First-principles data

| compound | system | method | lowest optical phonon at the zone centre (negative if imaginary) [cm⁻¹] | mean linear thermal expansion coefficient at 300 K [10⁻⁶/K] | mean Grüneisen parameter at 300 K | heat capacity at constant pressure at 300 K [J/(mol K)] | entropy at 298.15 K [J/(mol K)] | experimental value |
|---|---|---|---|---|---|---|---|---|
| L10 TiAl | under 4 GPa pressure | DFT (PBEsol) | 283.5 | 8.006 | 1.330 | 45.50 | 46.34 | TiAl (δ) at ambient pressure: standard entropy = 52.3 J/(mol K) (298 K); TiAl (L1_0, P4/mmm) at ambient pressure: linear thermal expansion coefficient = 11 10⁻⁶/K |